Computed values

According to DFT-r2SCAN, D03 TaW₃ has a G of 125 GPa, an elastic modulus (E) of 329 GPa, a Poisson ratio (ν) of 0.31, a density ρ of 18.6 g/cm³, a bulk modulus under hydrostatic loading of 292 GPa and an elastic anisotropy index Aᵁ of 0.10.
According to DFT-r2SCAN, trigonal Rh₃Zn₂Sb (P3̄m1, trigonal) has a G of 48.7 GPa, an elastic modulus (E) of 134 GPa, a Poisson ratio (ν) of 0.38, a density ρ of 10.7 g/cm³, a bulk modulus under hydrostatic loading of 187 GPa and an elastic anisotropy index Aᵁ of 2.7.
At the r²SCAN+rVV10 level, triclinic C₉H₆DyN₃O₇ (P1̄, triclinic) shows a G of 15.2 GPa, an elastic modulus (E) of 39.5 GPa, a Poisson ratio (ν) of 0.30, a density ρ of 2.74 g/cm³, a bulk modulus under hydrostatic loading of 25.0 GPa and an elastic anisotropy index Aᵁ of 3.9.
According to DFT-r2SCAN, rhombohedral ordered CdCr₂Te₀.₅S₃.₅ (R3m, rhombohedral) has a G of 32 GPa and an elastic modulus (E) of 86 GPa.
According to DFT-r2SCAN, rhombohedral CuHfNS (R3̄m, rhombohedral) has a G of 61.4 GPa, an elastic modulus (E) of 162 GPa, a Poisson ratio (ν) of 0.32, a density ρ of 8.54 g/cm³, a bulk modulus under hydrostatic loading of 152 GPa and an elastic anisotropy index Aᵁ of 0.37.
According to r²SCAN+U, tetragonal MgFeGaO₄ (P4₁22, tetragonal) has a G of 95 GPa and an elastic modulus (E) of 245 GPa.
According to DFT-r2SCAN, tetragonal La₂CuZnAs₂O₂ (P4̄m2, tetragonal) has a G of 39.5 GPa, an elastic modulus (E) of 101 GPa, a Poisson ratio (ν) of 0.28, a density ρ of 6.57 g/cm³, a bulk modulus under hydrostatic loading of 74.0 GPa and an elastic anisotropy index Aᵁ of 0.61.
At the DFT-r2SCAN level, Fe2Al (Pnma) shows a G of 70.4 GPa, an elastic modulus (E) of 181 GPa, a Poisson ratio (ν) of 0.29, a density ρ of 6.18 g/cm³, a bulk modulus under hydrostatic loading of 143 GPa and an elastic anisotropy index Aᵁ of 1.1.
According to DFT-r2SCAN, Mg4Pt2Ag (R-3m) has a G of 35.0 GPa, an elastic modulus (E) of 92.7 GPa, a Poisson ratio (ν) of 0.33, a density ρ of 7.85 g/cm³, a bulk modulus under hydrostatic loading of 88.1 GPa and an elastic anisotropy index Aᵁ of 0.03.
According to DFT-r2SCAN, Nb6FeNi (Pm-3) has a G of 79.3 GPa, an elastic modulus (E) of 208 GPa, a Poisson ratio (ν) of 0.31, a density ρ of 8.47 g/cm³, a bulk modulus under hydrostatic loading of 181 GPa and an elastic anisotropy index Aᵁ of 0.62.
At the DFT-r2SCAN level, cubic ZrMnNi₄ (F4̄3m, cubic) shows a G of 90.0 GPa, an elastic modulus (E) of 232 GPa, a Poisson ratio (ν) of 0.29, a density ρ of 8.24 g/cm³, a bulk modulus under hydrostatic loading of 182 GPa and an elastic anisotropy index Aᵁ of 0.10.
According to r²SCAN+U, K2Cu4O3 (I4/mmm) has a G of 12 GPa and an elastic modulus (E) of 31 GPa.
According to DFT-r2SCAN, monoclinic CaYAgS₃ (C2/m, monoclinic) has a G of 29.4 GPa, an elastic modulus (E) of 76.7 GPa, a Poisson ratio (ν) of 0.31, a density ρ of 4.17 g/cm³, a bulk modulus under hydrostatic loading of 65.8 GPa and an elastic anisotropy index Aᵁ of 0.30.
At the DFT-r2SCAN level, tetragonal Ca₂LaAlO (P4/mmm, tetragonal) shows a G of 44.5 GPa, an elastic modulus (E) of 107 GPa, a Poisson ratio (ν) of 0.21, a density ρ of 3.69 g/cm³, a bulk modulus under hydrostatic loading of 60.9 GPa and an elastic anisotropy index Aᵁ of 0.16.
According to DFT-r2SCAN, Cd3Zn13O2S14 (P-4m2) has a G of 31 GPa and an elastic modulus (E) of 82 GPa.
According to DFT-r2SCAN, tetragonal Pd₅HgP (P4/mmm, tetragonal) has a G of 48.8 GPa, an elastic modulus (E) of 133 GPa, a Poisson ratio (ν) of 0.36, a density ρ of 11.6 g/cm³, a bulk modulus under hydrostatic loading of 163 GPa and an elastic anisotropy index Aᵁ of 0.95.
At the DFT-r2SCAN level, tetragonal Ca₂MgPd₃Si₄ (P4̄m2, tetragonal) shows a G of 34.1 GPa, an elastic modulus (E) of 91.8 GPa, a Poisson ratio (ν) of 0.34, a density ρ of 4.92 g/cm³, a bulk modulus under hydrostatic loading of 97.9 GPa and an elastic anisotropy index Aᵁ of 0.13.
According to DFT-r2SCAN, orthorhombic Ti₃Zn₄Al₅ (Pmmm, orthorhombic) has a G of 88 GPa and an elastic modulus (E) of 210 GPa.
At the DFT-r2SCAN level, monoclinic Sc₆SbS₅ (C2/m, monoclinic) shows a G of 55.0 GPa, an elastic modulus (E) of 139 GPa, a Poisson ratio (ν) of 0.26, a density ρ of 4.03 g/cm³, a bulk modulus under hydrostatic loading of 96.5 GPa and an elastic anisotropy index Aᵁ of 1.1.
According to r²SCAN+rVV10, tetragonal AcBiSe (I4/mmm, tetragonal) has a G of 39 GPa and an elastic modulus (E) of 97 GPa.
At the DFT-r2SCAN level, tetragonal AgSiBO₄ (I4̄, tetragonal) shows a G of 56.9 GPa, an elastic modulus (E) of 150 GPa, a Poisson ratio (ν) of 0.32, a density ρ of 4.46 g/cm³, a bulk modulus under hydrostatic loading of 136 GPa and an elastic anisotropy index Aᵁ of 0.23.
At the r²SCAN+rVV10 level, cubic ordered InAs₀.₇₅P₀.₂₅ (P4̄3m, cubic) shows a G of 30 GPa and an elastic modulus (E) of 77 GPa.
According to DFT-r2SCAN, trigonal GeSiTe₃ (P3̄1m, trigonal) has a G of 11 GPa and an elastic modulus (E) of 27 GPa.
At the DFT-r2SCAN level, tetragonal TiGaAl₂ (I4/mmm, tetragonal) shows a G of 92.5 GPa, an elastic modulus (E) of 219 GPa, a Poisson ratio (ν) of 0.18, a density ρ of 4.56 g/cm³, a bulk modulus under hydrostatic loading of 115 GPa and an elastic anisotropy index Aᵁ of 0.55.
According to DFT-r2SCAN, tetragonal CaRu₂SiP (I4mm, tetragonal) has a G of 83.5 GPa, an elastic modulus (E) of 206 GPa, a Poisson ratio (ν) of 0.23, a density ρ of 6.13 g/cm³, a bulk modulus under hydrostatic loading of 121 GPa and an elastic anisotropy index Aᵁ of 0.57.
At the DFT-r2SCAN level, La8Zr5Tc3O28 (R-3m) shows a G of 88 GPa and an elastic modulus (E) of 226 GPa.
According to DFT-r2SCAN, LiNb10O18 (P21/c) has a G of 85 GPa and an elastic modulus (E) of 219 GPa.
At the r²SCAN+rVV10 level, tetragonal K₃TlBr₄ (I4/mmm, tetragonal) shows a G of 8.5 GPa, an elastic modulus (E) of 22.1 GPa, a Poisson ratio (ν) of 0.30, a density ρ of 3.78 g/cm³, a bulk modulus under hydrostatic loading of 18.8 GPa and an elastic anisotropy index Aᵁ of 3.9.
According to DFT-r2SCAN, Mg3Nb2O8 (C2/m) has a G of 56.9 GPa, an elastic modulus (E) of 147 GPa, a Poisson ratio (ν) of 0.29, a density ρ of 4.19 g/cm³, a bulk modulus under hydrostatic loading of 115 GPa and an elastic anisotropy index Aᵁ of 0.83.
At the DFT-r2SCAN level, V3Cu (Cmmm) shows a G of 59.5 GPa, an elastic modulus (E) of 161 GPa, a Poisson ratio (ν) of 0.35, a density ρ of 7.04 g/cm³, a bulk modulus under hydrostatic loading of 185 GPa and an elastic anisotropy index Aᵁ of 0.64.
According to DFT-r2SCAN, orthorhombic NiAgIn₂ (Imm2, orthorhombic) has a G of 32.4 GPa, an elastic modulus (E) of 85.7 GPa, a Poisson ratio (ν) of 0.32, a density ρ of 8.74 g/cm³, a bulk modulus under hydrostatic loading of 73.1 GPa and an elastic anisotropy index Aᵁ of 1.3.
According to r²SCAN+rVV10, monoclinic scandium metaphosphate (ScP₃O₉) (Cc, monoclinic) has a G of 39 GPa and an elastic modulus (E) of 92 GPa.